First-principles data

## Pmn21 Cu2ZnSiS4(010) on I-42m Zr3GeO8(101)
r2SCAN+rVV10 with HSE06 band edges results
valence band step from Zr3GeO8 to Cu2ZnSiS4: 2.58 eV
conduction band step from Zr3GeO8 to Cu2ZnSiS4: -0.44 eV

## monoclinic lanthanum niobate (110)/hexagonal cadmium sulfide (11-20) heterointerface
r2SCAN+rVV10 with HSE06 band edges results
valence band step from CdS to LaNbO4: -0.360 eV
conduction band step from CdS to LaNbO4: 2.71 eV